Computed values

- CdZn₃In₂Al₂As₄S₄ in P1, #1: DFT-LDA volume of the unit cell 353.3 Å³, number of formula units Z 1
- YBiS₃ in Pnma, #62: r2SCAN+rVV10 volume of the unit cell (20 atoms) 461.6 Å³
- Sn₃P₂Se₆ in P3̄, #147: PET-MAD-S 1.6 (machine-learned potential) volume of the unit cell 303.1 Å³, number of atoms in the cell 11
- Th2PtAg2Hg in P-6m2: r2SCAN meta-GGA volume of the unit cell (Z = 1) 138.0 Å³